InBi$_{3}$Se$_{6}$ (Cmc2$_{1}$), (100) face, slab thickness = 11.5 Å
functional: HSE06
average nearest-neighbor distance: 2.638 Å
distance between the top and bottom atomic planes of the slab: 10.67 Å
shortest interatomic distance: 2.571 Å

Cu$_{2}$AgPt (P4/mmm), (110) face, slab thickness = 5.9 Å
functional: r2SCAN
average nearest-neighbor distance: 2.593 Å
distance between the top and bottom atomic planes of the slab: 4.144 Å
shortest interatomic distance: 2.546 Å

GaRhLa (P4/nmm), (100) face, slab thickness = 4.3 Å
functional: r2SCAN
average nearest-neighbor distance: 2.562 Å
distance between the top and bottom atomic planes of the slab: 2.509 Å
shortest interatomic distance: 2.526 Å

Mg5Zn (P4/mmm), (110) surface, 11.2 Å film
functional: r2SCAN
average nearest-neighbor distance: 2.964 Å
distance between the top and bottom atomic planes of the slab: 9.077 Å
shortest interatomic distance: 2.767 Å

KLaCs2I6 (R3), on the lattice of KLaTl2I6
functional: r2SCAN
average nearest-neighbor distance: 3.267 Å
mean bond length between the Cs site and its 6 nearest neighbours: 3.902 Å

AuHg2InTe4 (I-42m), on the lattice of AgHg2InTe4
functional: r2SCAN
average nearest-neighbor distance: 2.788 Å
mean bond length between the Au site and its 4 nearest neighbours: 2.749 Å

Zr4CN (I41md), (110) surface, 8.1 Å film
functional: r2SCAN
average nearest-neighbor distance: 2.232 Å
distance between the top and bottom atomic planes of the slab: 7.089 Å
shortest interatomic distance: 2.112 Å

NiAs-type barium oxide, +2% biaxial (10-10) strain at constant perpendicular cell length
functional: r2SCAN
average nearest-neighbor distance: 2.756 Å
min. O–1NN distance: 2.756 Å
first-shell O bond distance (max.): 2.789 Å